Computed values

According to r2SCAN+U, MoZnF5 [P21/c] has a Curie temperature TC of 3.0 K, a magnetic ordering temperature in the mean-field approximation of 7.7 K, a ΘCW of 7.7 K, a magnon bandwidth W of 2.7 meV, a spin stiffness D of 1.5 meV Å² and a micromagnetic exchange constant of 0.02 pJ/m. According to DFT (r2SCAN), RhMnTeO6 [P-31c] has a Curie temperature TC of 240 K, a magnetic ordering temperature in the mean-field approximation of 284 K, a ΘCW of 284 K and a magnon bandwidth W of 57 meV. According to DFT (r2SCAN), V2Rh3Pt3 [Pmmm] has a Curie temperature TC of 357 K, a magnetic ordering temperature in the mean-field approximation of 435 K, a ΘCW of 435 K and a magnon bandwidth W of 348 meV. At the DFT (r2SCAN) level, CrRhSbO6 [P42nm] shows a Curie temperature TC of 227 K, a magnetic ordering temperature in the mean-field approximation of 315 K, a ΘCW of -59 K, a magnon bandwidth W of 290 meV, a spin stiffness D of 431 meV Å² and a micromagnetic exchange constant of 3.6 pJ/m.